[r²SCAN] ordered Ba0.25Sr0.5Ca0.25Te (P2/m), +1% biaxial strain in the (100) plane: lattice constant a = 8.181 Å, lattice constant b = 4.803 Å, lattice constant c = 8.325 Å, density = 4.655 g/cm³, mean distance to the nearest neighbour = 3.346 Å, shortest distance from Te to its first shell of neighbours = 3.316 Å
[r²SCAN] W2Ru5AlB2 (P4/mbm): states at the Fermi level = 0.21 per eV per atom
[r²SCAN] La8PdCu2 (C2/m): width of hyperbolic range = 0.00 eV, mean interband ε2 from 800 to 2500 nm = 52
[HSE] Ba1 Ni2 O15 Sc8 (Cmc21): sizes of the largest moments within atomic spheres (Ni) = 1.69 μB
[r²SCAN] In6Sn5 (C2/m): reflectance (450 nm) = 82 %, reflectance (550 nm) = 82 %, reflectance (633 nm) = 83 %, reflectance (650 nm) = 83 %
[r²SCAN] Gd5 O12 Y3 (I212121): highest phonon frequency = 591 cm-1, highest longitudinal phonon frequency at gamma = 584 cm-1, mean phonon frequency = 299 cm-1, Debye temperature of the mean phonon frequency = 574 K, widest phonon gap = 39 cm-1, zero point energy = 55.7 meV/atom
[r²SCAN] ordered SrMg0.5Zn0.5Au (Ibam): shear modulus = 14.8 GPa, Young's modulus = 40.0 GPa, Poisson ratio = 0.35, density = 7.14 g/cm³, hydrostatic bulk modulus = 45.6 GPa, universal anisotropy index = 0.86
[r2SCAN+rVV10] Al2O3(100) (β-gallia type) with a Tl(0001) overlayer (remark: this method failed a lab check: a work of adhesion's change between two substrates): work of separation = 0.390 J/m², work of adhesion (at most twice the metal's surface energy) = 0.393 J/m², contact angle = 99.3 degrees